ordered Zr₀.₅Ti₀.₅Si in Pmn2₁, No. 31 by r2SCAN -> hull distance 20 meV per atom, atomization energy per atom 5.80 eV/atom, total DOS at the Fermi energy 0.24 per eV per atom, band-structure Sommerfeld coefficient γ_band 1.14 mJ/(mol K²), density ρ 5.00 g/cc
Sc₂B₃C in Pmm2, No. 25 by r2SCAN -> hull distance 13 meV per atom, atomization energy per atom 6.52 eV/atom, total DOS at the Fermi energy 0.22 per eV per atom, band-structure Sommerfeld coefficient γ_band 3.06 mJ/(mol K²), density ρ 3.94 g/cc